rhombohedral RbPt<sub>2</sub>S<sub>3</sub> (R-3m, #166) was studied in r²SCAN+rVV10, where its cell volume V (hexagonal axes) equals 855.0 Å³, its number of atoms in the cell equals 36 and its volume per atom equals 23.75 Å³.
Within PBE, Co2GaAl (P4/mmm) is found to have a cell volume V (4 atoms) of 47.48 Å³.
Within r²SCAN+D3(BJ)-ATM, monoclinic AlGaV<sub>2</sub>O<sub>8</sub> (C2/m, #12) is found to have a cell volume V of 264.4 Å³, a number of formula units Z of 2 and a volume per atom of 11.02 Å³.
monoclinic C<sub>4</sub>H<sub>6</sub>N<sub>6</sub>O<sub>3</sub> (C2/c, #15) was studied in rVV10, where its cell volume V (76 atoms) equals 720.2 Å³.
Within PET-OMAD-S+D3(BJ) (machine-learned potential), cubic cadmium fluoride is found to have a cell volume V of 154.1 Å³, a number of atoms in the cell of 12 and a volume per atom of 12.84 Å³.
tetragonal PtNi<sub>3</sub>Si<sub>2</sub> (P4mm, #99) was studied in LDA, where its cell volume V (6 atoms) equals 70.16 Å³.
Within r²SCAN-L, tetragonal CaPd<sub>2</sub>PSb (I4mm, #107) is found to have a cell volume V of 198.9 Å³ and a number of atoms in the cell of 10.
Within PBE, monoclinic ordered ZnSe<sub>0.75</sub>Te<sub>0.25</sub> (Cm, #8) is found to have a cell volume V (16 atoms) of 400.4 Å³.